{"compound": "Mg2CrTiN4", "space_group": "P2/m", "method": "DFT (r2SCAN)", "resistivity–mean free path product along the worst axis [×10⁻¹⁶ Ω m²]": 229, "current spin polarization [%]": 100}
{"compound": "Sn9MgCa2", "space_group": "#123", "method": "DFT (r2SCAN)", "plasma frequency ωp [eV]": 4.91, "Fermi velocity vF (rms) [×10⁵ m/s]": 8.34, "product of resistivity and mean free path [×10⁻¹⁶ Ω m²]": 19.0, "ωp,min [eV]": 4.88, "largest principal value of ωp [eV]": 4.96, "ρ × λ (best axis) [×10⁻¹⁶ Ω m²]": 19.0}
{"compound": "Ni2V3WP6O24", "space_group": "#1", "method": "r2SCAN+U", "energy above the convex hull [meV atom⁻¹]": 36, "mass per unit volume [g/cm3]": 3.90}
{"compound": "BeSc2B3", "space_group": "#191", "method": "DFT (r2SCAN)", "mass per unit volume [g/cm3]": 3.33, "E_hull (compound itself excluded from the hull) [meV atom⁻¹]": 86, "cohesive energy [eV atom⁻¹]": 5.70, "density of states at the Fermi level [per eV per atom]": 0.35}
{"compound": "Hg2Cd3Se2Te3", "space_group": "#8", "system": "under biaxial strain of -0.8% in the (001) plane", "method": "Stillinger-Weber (force field)", "volume [Å3/atom]": 31.1}
{"compound": "zincblende zinc telluride", "method": "RPBE", "ΔHf [eV atom⁻¹]": -0.49, "measured": "formation enthalpy = -120 kJ/mol, or -0.624 eV/atom (zincblende (B3), 298 K)"}
{"compound": "ordered In1.75Ga0.25O3", "space_group": "#15", "system": "magnesium incorporated on the gallium sublattice", "method": "r2SCAN with HSE06 band edges", "zero-phonon line energy E_ZPL for capture of an electron by the defect with charge 0 [eV]": 1.79, "reorganization energy for electron capture by the q = 0 defect [eV]": 0.96, "mean phonon energy Eph for capture of an electron by the 0 charge state [meV]": 47, "lower bound on the Huang–Rhys factor S for electron capture in charge state 0": 20.3, "classical nonradiative multiphonon (NMP) barrier for electron capture in charge state 0 [eV]": 0.18, "peak photon energy emitted if electron capture by the 0 charge state is radiative [eV]": 0.83}
{"compound": "OsAcSi2", "space_group": "#11", "method": "DFT (r2SCAN)", "resistivity–mean free path product along the worst axis [×10⁻¹⁶ Ω m²]": 28.1}
{"compound": "YScRh", "space_group": "Pnma", "method": "DFT (r2SCAN)", "Rh-site Vzz [×10²¹ V/m²]": -13.3, "Rh quadrupolar asymmetry parameter ηQ": 0.33}
{"compound": "AuNb4C2", "space_group": "#63", "method": "DFT (r2SCAN)", "minimum niobium–carbon bond distance d_min [Å]": 2.17, "minimum niobium–gold bond distance d_min [Å]": 2.71}
{"compound": "SnRhSr2O6", "space_group": "#14", "method": "DFT (r2SCAN)", "energy above the convex hull [meV atom⁻¹]": 43, "cohesive energy [eV atom⁻¹]": 5.06, "mass per unit volume [g/cm3]": 6.44, "formation enthalpy with spin-orbit coupling [eV atom⁻¹]": -2.124}
{"compound": "Zn2RuSc", "space_group": "#139", "method": "DFT (r2SCAN)", "unscreened Drude plasma energy [eV]": 5.07, "lowest of the three principal unscreened plasma energies [eV]": 4.34, "lowest plasmon energy [eV]": 15.17, "solar absorptance αs (opaque) [%]": 49, "T_vis of a 10 nm film [%]": 19, "energy width ΔE of the hyperbolic window [eV]": 0.00}
{"compound": "MnGe2F6", "space_group": "#15", "method": "r2SCAN+U", "valence band edge splitting ΔEv between spin channels [eV]": 0.58, "energy of the other spin channel's band edge above the conduction band minimum [eV]": 0.19}
{"compound": "Rb3HIBr", "space_group": "C2/m", "method": "r2SCAN+rVV10 shifted to the HSE06 gap", "absorption threshold for vertical transitions at α = 1 μm⁻¹ [eV]": 3.97, "calculated excess of the optical onset over the energy gap [eV]": 0.45, "absorption threshold for vertical transitions at α = 10 μm⁻¹ [eV]": 4.90, "coefficient of direct absorption for 589 nm light [per μm]": 0.00, "η_max of an ideal 0.5 μm thick solar cell (direct transitions only) [%]": 0.0}
{"compound": "In3RhMg4", "space_group": "#123", "method": "DFT (r2SCAN)", "orbital-resolved DOS at EF for Rh 4d (eV⁻¹ per Rh atom)": 0.46, "orbital-resolved DOS at EF for In 5s (eV⁻¹ per In atom)": 0.10, "orbital-resolved DOS at EF for In 5p (eV⁻¹ per In atom)": 0.45}
{"compound": "CuTa4Te4Se4", "space_group": "F-43m", "method": "DFT (r2SCAN)", "Im ε_inter at ħω = 0.5 eV": 11, "Im ε_inter at ħω = 0.75 eV": 22, "Im ε_inter at ħω = 1 eV": 23, "Im ε_inter at ħω = 1.25 eV": 12, "Im ε_inter at ħω = 1.5 eV": 2.6, "Im ε_inter at ħω = 2 eV": 6.7}
{"compound": "lithium hydride", "space_group": "#225", "method": "r2SCAN0", "ΘD [K]": 1209, "measured": "Debye temperature = 1190 K (calorimetric, 7Li isotope, low-temperature value)"}
{"compound": "(110)-oriented Al5Ni2CoRu2 surface", "space_group": "#99", "system": "t_film = 4.2 Å", "method": "MACE-MPA-0 (machine-learned potential)", "surface energy σ [J/m2]": 1.96}
{"compound": "Zn4Ag2Cu", "space_group": "#12", "method": "DFT (r2SCAN)", "Im ε_inter at ħω = 0.5 eV": 78, "Im ε_inter at ħω = 0.75 eV": 70, "Im ε_inter at ħω = 1 eV": 48, "Im ε_inter at ħω = 1.25 eV": 38, "Im ε_inter at ħω = 1.5 eV": 30, "Im ε_inter at ħω = 2 eV": 17}
{"compound": "IrRh2Cr", "space_group": "#40", "method": "DFT (r2SCAN)", "calculated energy gap [eV]": 0.00}
{"compound": "Nb4O5", "space_group": "#137", "method": "DFT (r2SCAN)", "bulk modulus B [GPa]": 247}
{"compound": "AlInCu2O4", "space_group": "#10", "method": "HLE17", "effective mass of electrons [m_0]": 0.50}
{"compound": "SrSiTeO6", "space_group": "#149", "method": "DFT (r2SCAN)", "Te-site Vzz [×10²¹ V/m²]": 3.36, "Te quadrupolar asymmetry parameter ηQ": 0.00, "O-site Vzz [×10²¹ V/m²]": 10.0, "O quadrupolar asymmetry parameter ηQ": 0.68, "magnitude of CQ(O) [MHz]": 6.22, "highest O NQR frequency [MHz]": 1.73}
{"compound": "cobalt(II) oxide", "space_group": "#166", "method": "r2SCAN+U", "C11 [GPa]": 292, "C12 [GPa]": 146, "C13 [GPa]": 141, "C33 [GPa]": 301, "C44 [GPa]": 87.3, "C14 [GPa]": 2.1}
{"compound": "CrGdON", "space_group": "#29", "method": "DFT (r2SCAN)", "magnitude of CQ(Cr) [MHz]": 11.6, "highest Cr NQR frequency [MHz]": 5.88, "O-site Vzz [×10²¹ V/m²]": -2.03, "O quadrupolar asymmetry parameter ηQ": 0.95, "magnitude of CQ(O) [MHz]": 1.26, "highest O NQR frequency [MHz]": 0.335}
{"compound": "CaCo4Si6", "space_group": "I-42m", "method": "DFT (r2SCAN)", "real part of the dielectric constant at a wavelength of 633 nm": 18, "imaginary part of the dielectric constant at a wavelength of 633 nm": 15}
{"compound": "double perovskite TaInCa2O6", "method": "DFT (r2SCAN)", "vibrational contribution to the free energy at 50 K [meV atom⁻¹]": 61, "vibrational contribution to the free energy at 100 K [meV atom⁻¹]": 59, "vibrational contribution to the free energy at 200 K [meV atom⁻¹]": 50, "vibrational contribution to the free energy at 298 K [meV atom⁻¹]": 32, "vibrational contribution to the free energy at 600 K [meV atom⁻¹]": -58, "vibrational contribution to the free energy at 1000 K [meV atom⁻¹]": -235}
{"compound": "Tl2Cs2Se3", "space_group": "#12", "method": "r2SCAN+rVV10", "centroid of the occupied Se 4p PDOS (E_VBM = 0) [eV]": -1.88}
{"compound": "cubic GeTe (100) on a CaCN2 (01-12) substrate, lattice match 2", "method": "r2SCAN+rVV10", "separation work [J/m2]": 0.408, "shortest distance across the interface [Å]": 2.19, "interface dipole [eV]": 0.973}
{"compound": "Ga4PtPdSc2", "space_group": "#38", "method": "DFT (r2SCAN)", "remark": "metallic, and in good metals electrons carry most of the heat", "Pugh ratio (K/G)": 2.18, "vl [km s⁻¹]": 4.92, "transverse sound velocity [km s⁻¹]": 2.63, "average sound speed v_avg [km s⁻¹]": 2.93, "ΘD [K]": 341, "minimum lattice contribution to the thermal conductivity [W/mK]": 0.86}
{"compound": "C16H10F2O3", "space_group": "#2", "method": "r2SCAN+rVV10", "hole eff. mass (20° from a) [m_0]": 2.6, "hole effective mass mh* at 3° to the [111] axis [m_0]": 4.0, "hole effective mass mh* at 11° to the [01−1] axis [m_0]": 20}
{"compound": "1L ZrS3 in contact with Zn (10-10)", "method": "r2SCAN+rVV10", "shift of the vacuum level caused by the 2D overlayer [eV]": 0.368}